{"formula": "La2PtZnIn", "sg": "No. 11", "xc": "DFT (r2SCAN)", "PDOS(E_F) of lanthanum 5d orbitals per eV per atom of La": 0.71, "PDOS(E_F) of lanthanum 4f orbitals per eV per atom of La": 0.089, "PDOS(E_F) of platinum 5d orbitals per eV per atom of Pt": 0.13, "PDOS(E_F) of zinc 3d orbitals per eV per atom of Zn": 0.009, "PDOS(E_F) of indium 5s orbitals per eV per atom of In": 0.028, "PDOS(E_F) of indium 5p orbitals per eV per atom of In": 0.55}
{"formula": "Ti4Mn2Ga5", "sg": "No. 10", "xc": "DFT (r2SCAN)", "elastic modulus c55 [GPa]": 62.3, "elastic modulus c66 [GPa]": 52.4, "elastic modulus c15 [GPa]": -15.0, "elastic modulus c25 [GPa]": 9.5}
{"formula": "CaB2C14", "sg": "No. 35", "xc": "DFT (r2SCAN)", "density [g cm⁻³]": 1.99, "cohesive energy (E_coh) [eV/atom]": 7.21}
{"formula": "Sc2Pt4GaAl", "sg": "No. 164", "case": "(0001) surface, Sc termination above Pt and Al", "xc": "DFT (r2SCAN)", "vacuum work function [eV]": 2.39}
{"formula": "Cs3NiO3", "sg": "No. 2", "case": "temperature: 300", "xc": "Boltzmann equation in r2SCAN+U", "mean phonon Γ/ω at 300 K (r2SCAN+U BTE) [%]": 7.61, "off-diagonal share of the phonon thermal conductivity at 300 K in an r2SCAN+U BTE calculation [%]": 37.18}
{"formula": "Ti6Pt7Al16", "sg": "No. 225", "xc": "DFT (r2SCAN)", "enthalpy of formation [eV/atom]": -0.88}
{"formula": "RbK3Lu3HfO7N", "sg": "No. 31", "xc": "r2SCAN+rVV10", "density [g cm⁻³]": 7.08, "energy above the lowest-energy combination of other phases [meV atom⁻¹]": 26, "cohesive energy (E_coh) [eV/atom]": 5.86}
{"formula": "Sn6Si3Ge", "sg": "R3m", "xc": "hybrid DFT (HSE06)", "average volume per atom [A^3/atom]": 28.9}
{"formula": "double perovskite Sr2YbIrO6", "xc": "DFT (r2SCAN)", "worst-axis resistivity scaling figure of merit ρ_0 × λ [×10⁻¹⁶ Ω m²]": 109, "current spin polarization [%]": -100}
{"formula": "LaMg3Ru", "sg": "P21/m", "xc": "DFT (r2SCAN)", "average volume per atom [A^3/atom]": 23.4}
{"formula": "Sc2Cu2GeSiSb2", "sg": "No. 115", "xc": "DFT (r2SCAN)", "density [g cm⁻³]": 6.320, "mean NN distance [angstrom]": 2.728, "unit-cell edge length a [angstrom]": 3.922, "cell length c [angstrom]": 9.589, "average of the 8 shortest interatomic distances from the Sc site [angstrom]": 2.912}
{"formula": "CuZnV2O7", "sg": "No. 5", "xc": "DFT (r2SCAN)", "enthalpy of formation [eV/atom]": -2.06}
{"formula": "cubic YMg (100) on a hexagonal ZnO (11-20) substrate", "xc": "r2SCAN+rVV10", "remark": "this method failed a lab check: work of separation", "interface separation energy [J m-2]": 3.41}
{"formula": "Ni3TiSn2(PO4)6", "sg": "No. 146", "xc": "r2SCAN+U", "3d-projected electron count per Ni site in the occupied bands": 8.2, "Ni 3d-band center vs. VBM (occupied states) [eV]": -2.15, "3d-projected electron count per Ti site in the occupied bands": 1.9, "Ti 3d-band center vs. VBM (occupied states) [eV]": -4.63, "5s-projected electron count per Sn site in the occupied bands": 0.7, "Sn 5s-band center vs. VBM (occupied states) [eV]": -8.55}
{"formula": "PbBi6O12", "sg": "P-1", "xc": "DFT (r2SCAN)", "density [g cm⁻³]": 9.21, "energy above the lowest-energy combination of other phases [meV atom⁻¹]": 25, "cohesive energy (E_coh) [eV/atom]": 3.83}
{"formula": "Hf4Au2CN", "sg": "No. 164", "xc": "DFT (r2SCAN)", "enthalpy of formation [eV/atom]": -0.98}